DFT results

r²SCAN+rVV10 gives the Rb3BS3(001) surface (space group #14) a surface energy of 0.32 J/m2.
HSE06 predicts that the zinc beryllium telluride ZnBeTe2 (space group #156) has a calculated band gap of 2.54 eV.
r2SCAN gives Sr3Ge2P4 (space group P21/c) a r2SCAN gap without the coupling of 1.15 eV.
r2SCAN predicts that Sc3MgC (space group Pmmm) has an energy of formation of -0.37 eV/atom.
r²SCAN+rVV10 gives RbIn2Sn2Cl7 (space group Imm2) a hole mass (along a) of 0.25 m_e and a hole mass (along c) of 1.7 m_e.
r2SCAN predicts that the Ti-Ag-Zn compound TiAgZn (space group #129) has a nearest neighbours (Ag–Zn) of 2.77 Å and a nearest neighbours (Ti–Ti) of 2.82 Å.
WC predicts that the Ti-Fe-In compound TiFe4In (space group #216) ((111) biaxial strain, ε∥ = +2.4%, ε⊥ = 0) (remark: doubtful) has a net moment of 1.09 μB/atom.
r2SCAN predicts that Ga2RhCoFe2Ti2 (space group #115) (remark: metallic, and in good metals electrons carry most of the heat) has a bulk over shear modulus of 1.52, a longitudinal sound speed of 6.50 km/s, a transverse sound speed of 3.85 km/s, a mean sound speed of 4.26 km/s, a Debye temperature of 547 K and a minimum lattice thermal conductivity of 1.5 W/(m K).
r²SCAN+rVV10 gives the sodium strontium mercury bromide Na2SrHgBr6 (space group #146) a mean Bader charge (Na) of 0.87 e, a mean Bader charge (Sr) of 1.59 e, a mean Bader charge (Hg) of 0.82 e and a mean Bader charge (Br) of -0.69 e.
LDA gives Na2InH5 (space group P4/mmm) (remark: doubtful: the gap is so narrow that the bands may be crossed or inverted) a calculated band gap of 0.07 eV.
r²SCAN+rVV10 gives the Sr-Sc-Bi compound SrScBi2 (space group #166) a plasma frequency of 3.28 eV, a rms Fermi velocity of 5.03 ×10⁵ m/s, a resistivity times mean free path of 24.7 ×10⁻¹⁶ Ω m², a lowest plasma frequency of 2.64 eV, a highest plasma frequency of 3.56 eV and a resistivity times mean free path along best axis of 21.1 ×10⁻¹⁶ Ω m².
r²SCAN shifted to the HSE06 gap predicts that the silver indium gallium oxide Ag2InGaO4 (space group #164) has a calculated onset above band gap of 1.97 eV, an onset of direct absorption at 10 per μm of 4.46 eV, a direct absorption at 589 nm of 0.00 per μm and an efficiency of an ideal solar cell 0.5 μm thick by direct absorption of 0.6 %.
PET-OMat-S (machine-learned potential) predicts that AlGaAsSb (space group #156) has a volume of 26.7 Å³/atom.
HSE06 with spin–orbit coupling gives valence-band holes in ScSbSe3 (space group #11) a Seebeck coefficient at 300 K (doping 1e+18 per cm³) of 430 μV/K, a Seebeck coefficient at 300 K (doping 1e+19 per cm³) of 236 μV/K, a Seebeck coefficient at 300 K (doping 1e+20 per cm³) of 76 μV/K and a Seebeck coefficient at 300 K (doping 1e+21 per cm³) of 19 μV/K.
HSE06 predicts that the point defect Te_{I} in a sheet of RhClI2 (1 out of 16) has a substitution energy of 0.66 eV.
r²SCAN+rVV10 gives C11H10N2O3 (space group #11) an electrons per atom (filled shells, N 2p) of 2.7 and a band centre from the valence band top (filled shells, N 2p) of -6.07 eV.